First-principles data

| crystal | symmetry | method | result |
|---|---|---|---|
| CrGdS3 | Pnma, no. 62 | r²SCAN | spacing between the uppermost valence band and the next one of like spin 0.07 eV |
| GeLa2NiO6 | C2/m, no. 12 | r²SCAN+U | spacing between the uppermost valence band and the next one of like spin 0.15 eV |
| KRhS3V | P2_1/m, no. 11 | r²SCAN | spacing between the uppermost valence band and the next one of like spin 0.17 eV |
| K2(PF6)F2 | C2/m | r²SCAN | spacing between the uppermost valence band and the next one of like spin 0.26 eV; absolute VBM↑–VBM↓ separation 0.48 eV |
| NH4FePO4·H2O | Pc, no. 7 | r²SCAN+U+rVV10 | spacing between the uppermost valence band and the next one of like spin 0.00 eV |
| CaMo2O4 | Pmmn, no. 59 | r²SCAN+U | spacing between the uppermost valence band and the next one of like spin 0.00 eV |
| Bi2ClEuO4 | P4/mmm, no. 123 | r²SCAN | spacing between the uppermost valence band and the next one of like spin 0.00 eV |
| K2UCl5 | Pnma | r²SCAN+U | spacing between the uppermost valence band and the next one of like spin 0.00 eV; absolute VBM↑–VBM↓ separation 2.93 eV |